Simulation summary

Task: estimate the r2SCAN+D4 result for MgZn7S6O2 (P3m1).
Answer: mean clamped-ion dielectric constant 5.089, static refractive index n(0) averaged over directions 2.256 and birefringence (ne − no) 0.046

Task: estimate the HLE16 result for Cu2GaBSe4 (I-4).
Answer: mean clamped-ion dielectric constant 7.037 and static refractive index n(0) averaged over directions 2.653